Computed values

barium calcium zinc arsenide BaCaZnAs₂ (Cmc2₁, #36) by r2SCAN+rVV10 and r2SCAN → dimensionless Fröhlich coupling strength for electrons 0.714, electron polaron binding energy 17 meV, e⁻ polaron eff. mass 0.36 m₀, hole Fröhlich parameter αh 0.774, binding energy of the hole polaron 19 meV, polaron-renormalised hole mass 0.48 m₀
HfSe₂S (P2₁/m, #11) by r2SCAN+rVV10 → average QTAIM atomic volume of Hf 12.4 Å^3, average QTAIM atomic volume of Se 27.0 Å^3, average QTAIM atomic volume of S 22.8 Å^3